- tetragonal Y₂IrO₆ (space group P4₂/mnm): r2SCAN meta-GGA cohesive energy with SOC 5.95 eV per atom
- cubic VN(100) on a hexagonal PrBr₃(101̄1) substrate: r²SCAN+rVV10 d_min (film–substrate) 2.76 Å, interfacial dipole energy -0.22 eV